Simulation summary

* hawleyite (CdS): GGA-PBEsol volume of the conventional unit cell 198.9 Å³, number of formula units Z 4
* PbBiTe3 (P-31m): MACE-MPA-0+D3(BJ) (machine-learned potential) (remark: doubtful: it relaxed to a cell whose proportions differ from the given one's by over 8%) volume of the conventional unit cell (Z = 2) 351.1 Å³, volume per atom 35.11 Å³
* Al$_2$InAs$_3$ (#36): PET-OMat-S (machine-learned potential) volume of the conventional unit cell 607.8 Å³, number of atoms in the cell 24
* W$_3$MoSe$_{12}$ (#123): GGA-PBEsol volume of the conventional unit cell 467.2 Å³, number of formula units Z 1, volume per atom 29.20 Å³
* C54 TiSi$_2$ (#70): MACE-MPA-0 (machine-learned potential) volume of the conventional unit cell (Z = 8) 335.9 Å³, volume per atom 14.00 Å³
* Zn$_6$Te$_3$S$_2$Se (#115): DFT-LDA volume of the conventional unit cell (12 atoms) 280.2 Å³
* V6WSi (Pm-3): GGA-PBEsol volume of the conventional unit cell 105.7 Å³, number of formula units Z 1
* LaRuMnSi$_2$ (#119): DFT-LDA (remark: doubtful) volume of the conventional unit cell 165.8 Å³, number of atoms in the cell 10
* Pd$_2$InO$_4$ (#88): r²SCAN+rVV10 volume of the conventional unit cell (Z = 4) 314.2 Å³, volume per atom 11.22 Å³
* Ca$_3$GaO (#221): r2SCAN meta-GGA volume of the conventional unit cell (Z = 1) 108.8 Å³
* Cu$_{12}$In$_3$Sn (#123): SevenNet-l3i5 (machine-learned potential) volume of the conventional unit cell 230.3 Å³, number of atoms in the cell 16
* ordered Sr$_{0.5}$Ca$_{1.5}$Ge$_3$ (#6): r²SCAN+SOC volume of the conventional unit cell (10 atoms) 285.0 Å³